Simulation summary

r2SCAN run on YCu2GaAl [P4/nmm, tetragonal] finished: distance to the convex hull = 13 meV/atom, cohesive energy Ec = 4.16 eV/atom, total DOS at the Fermi energy = 0.47 per eV per atom, bare electronic specific heat coefficient γ = 5.50 mJ/(mol K²), density ρ = 6.14 g/cm^3
r2SCAN+rVV10 run on amorphous Sb49Te29Se22 (remark: a learned potential made the glass) finished: vibrational entropy at 300 K = 5.83 k_B per atom, phonon zero-point energy = 18.5 meV/atom